cubic YN(100) on top of hexagonal InGaO3(10-12) / r2SCAN+rVV10 / ideal work of separation: 1.71 J m-2 / smallest cross-interface atomic separation: 2.19 Å / interface dipole: -2.63 eV
CuAu(101) on a KBr(110) (rock salt structure) substrate / r2SCAN+rVV10 (remark: this method failed a lab check: a work of adhesion's change between two substrates) / ideal work of separation: 0.51 J m-2 / work of adhesion Wad (at most 2γ_metal): 0.51 J m-2 / equilibrium contact angle: 130 °
rhombohedral GeSb2Te4(0001) on top of cubic Rb2Se(111) / r2SCAN+rVV10 / ideal work of separation: 0.211 J m-2 / smallest cross-interface atomic separation: 3.56 Å / interface dipole: 1.24 eV
B3 AlSb(110) on top of M'-type GdTaO4(010) / r2SCAN+rVV10 / ideal work of separation: 0.42 J m-2 / smallest cross-interface atomic separation: 1.84 Å / interface dipole: 0.95 eV
orthorhombic PtF4(110) on top of tetragonal SrWO4(101) / r2SCAN+rVV10 / ideal work of separation: 1.26 J m-2 / smallest cross-interface atomic separation: 1.96 Å / interface dipole: 2.48 eV
Bi(0001) on Ni2Si(101) (Co2Si structure) / r2SCAN+rVV10 / ideal work of separation: 1.46 J m-2 / work of adhesion Wad (at most 2γ_metal): 0.62 J m-2 / equilibrium contact angle: 0 ° / interfacial distance: 1.79 Å
cubic RbCl(100) on top of orthorhombic InBr(010) / r2SCAN+rVV10 / ideal work of separation: 0.235 J m-2 / smallest cross-interface atomic separation: 3.40 Å / interface dipole: -0.487 eV
W(110) on a TiAl-terminated Ti3AlN(111) (antiperovskite structure) substrate / r2SCAN+rVV10 / ideal work of separation: 5.81 J m-2 / work of adhesion Wad (at most 2γ_metal): 5.81 J m-2 / equilibrium contact angle: 61 ° / interfacial distance: 2.17 Å
monoclinic SrBi2O4(100) on top of zircon-type ZrSiO4(100) / r2SCAN+rVV10 / ideal work of separation: 0.51 J m-2 / smallest cross-interface atomic separation: 2.07 Å / interface dipole: -2.25 eV
hexagonal Sc2O2S(0001) on top of cubic PbS(100) / r2SCAN+rVV10 / ideal work of separation: 0.451 J m-2 / smallest cross-interface atomic separation: 2.76 Å / interface dipole: 0.261 eV
bct In(001) on top of cubic BeS(100), coincidence cell 2 / r2SCAN+rVV10 (remark: this method failed a lab check: work of separation) / ideal work of separation: 0.651 J m-2
bct In(001) on top of orthorhombic HfSi2(010) / r2SCAN+rVV10 / ideal work of separation: 1.55 J m-2 / smallest cross-interface atomic separation: 2.74 Å / Φ(In) − Φ(HfSi2): -0.342 eV